Cs₃K₂TcO₆ (C2/m, monoclinic); r²SCAN; hole effective mass at 4° from [101] 2.5 mₑ; hole effective mass at 6° from [101̄] 13 mₑ; effective mass of holes in the b direction 37 mₑ
CsGeSb (P3m1, trigonal); r²SCAN+rVV10; mh (∥ ab) 0.22 mₑ; c-axis hole effective mass 0.16 mₑ
C₁₃H₉Cl₂N₅OS₂ (P1̄, triclinic); r²SCAN+rVV10; hole band mass in a direction inclined at 14° to [001] 18 mₑ; mh* (14° from a*) 39 mₑ
Na3Nd2DyTe6 (C2/m); r²SCAN+rVV10; hole effective mass along the a axis 0.43 mₑ; effective mass of holes in the b direction 0.43 mₑ; effective mass of holes along c* 1.8 mₑ
Na₃Sc₃RuO₈ (R3̄m, rhombohedral); r²SCAN; mh (∥ ab) 4.5 mₑ; c-axis hole effective mass 8.8 mₑ
BaYCuS₃ (Cmcm, orthorhombic); r²SCAN; hole effective mass along the a axis 0.56 mₑ; c-axis hole effective mass 1.5 mₑ; effective mass of holes in the b direction 2.3 mₑ
Zr₂Sb₂S₇ (Imm2, orthorhombic); r²SCAN+rVV10; effective mass of holes in the b direction 0.69 mₑ; hole effective mass along the a axis 2.2 mₑ; c-axis hole effective mass 3.4 mₑ
PbAsF5 (P1); r²SCAN; hole effective mass at 22° from [110] 1.5 mₑ; hole effective mass at 17° from [11̄1] 3.1 mₑ; hole effective mass at 22° from [011] 5.2 mₑ
NbIrSe4 (Cm); r²SCAN+rVV10; mh* normal to the bc plane 0.48 mₑ; effective mass of holes in the b direction 1.1 mₑ; c-axis hole effective mass 2.1 mₑ
Ba₂La₂Cu₂Ti₂O₁₁ (P4/mmm, tetragonal); r²SCAN; mh (∥ ab) 0.40 mₑ
Cs2Zr(BO3)2 (R-3m); r²SCAN+rVV10; mh (∥ ab) 1.3 mₑ
MnPdO4 (C2/m); r²SCAN+U+rVV10; hole effective mass at 3° from the a axis 1.8 mₑ; effective mass of holes in the b direction 2.5 mₑ; hole effective mass at 3° from the c* axis 5.8 mₑ
NaPb2CrCl8 (P2/m); r²SCAN+U+rVV10; hole effective mass at 12° from the c* axis 0.71 mₑ; hole effective mass at 12° from the a axis 1.7 mₑ; effective mass of holes in the b direction 3.6 mₑ
BiInF₆ (R3̄, rhombohedral); r²SCAN; mh (∥ ab) 2.1 mₑ; c-axis hole effective mass 1.4 mₑ
C₁₆H₂₄Br₂O₈ (P1̄, triclinic); r²SCAN+rVV10; effective mass of holes at 11° to the b-axis 16 mₑ; hole effective mass at 3° from the a axis 32 mₑ
CsPdHCl₆ (P1̄, triclinic); r²SCAN+rVV10; effective hole mass at 18 degrees from the direction perpendicular to the a–c plane 3.0 mₑ; hole band mass in a direction inclined at 17° to [001] 7.0 mₑ
Cu₃Sb(PO₄)₄ (Pm, monoclinic); r²SCAN; hole effective mass along the a axis 1.6 mₑ
H₂SeO₃ (P2₁2₁2₁, orthorhombic); r²SCAN+rVV10; c-axis hole effective mass 2.1 mₑ; effective mass of holes in the b direction 2.7 mₑ; hole effective mass along the a axis 7.2 mₑ
Rb₂Cu₂HgCl₆ (C2/m, monoclinic); r²SCAN+rVV10; effective mass of holes in the b direction 0.98 mₑ; hole effective mass at 17° from [101̄] 2.9 mₑ; hole effective mass at 17° from [101] 12 mₑ
Y₂NiPdO₆ (C2/m, monoclinic); r²SCAN+U; effective mass of holes in the b direction 1.7 mₑ; hole effective mass at 14° from the c* axis 2.4 mₑ; hole effective mass at 14° from the a axis 4.3 mₑ
Cs₅HBr₄ (I4/mmm, tetragonal); r²SCAN+rVV10; mh (∥ ab) 1.6 mₑ
Tl2MoCl6 (I4/mmm); r²SCAN+U+rVV10; mh (∥ ab) 1.5 mₑ; c-axis hole effective mass 7.1 mₑ
BaBi2B4O10 (P21/c); r²SCAN; hole band mass in a direction inclined at 2° to [001] 2.1 mₑ; effective mass of holes in the b direction 5.1 mₑ; mh* (2° from a*) 9.0 mₑ
Rb2MgThTe4 (P2/m); r²SCAN+rVV10; hole effective mass along the a axis 0.41 mₑ; effective mass of holes in the b direction 2.3 mₑ; effective mass of holes along c* 3.8 mₑ